| crystal | method | remark | n(1550 nm) |
|---|---|---|---|
| amorphous Se₀.₃₇As₀.₃₄Ge₀.₂₉ | r2SCAN with HSE06's shift | a learned potential made the glass | 3.483 |
| amorphous Te₀.₈₁Si₀.₁₁As₀.₀₈ | r2SCAN with HSE06's shift | a learned potential made the glass | 4.338 |